Calculated properties

Task: estimate the r²SCAN result for Mg5Au4Zn2 [C2/m].
Answer: E_above_hull 89 meV per atom, cohesion energy 2.69 eV per atom, total DOS at the Fermi energy 0.23 per eV per atom, bare linear specific-heat coefficient γ_b 5.9 mJ/(mol K²), theoretical density 9.00 g/cm^3 and energy of formation including the spin-orbit interaction -0.412 eV per atom

Q: What does r²SCAN give for NiRhSn2 [Pnnm]?
A: The E_above_hull is 20 meV per atom, the cohesion energy is 4.49 eV per atom, the total DOS at the Fermi energy is 0.44 per eV per atom, the bare linear specific-heat coefficient γ_b is 4.12 mJ/(mol K²), the theoretical density is 9.11 g/cm^3 and the energy of formation including the spin-orbit interaction is -0.336 eV per atom.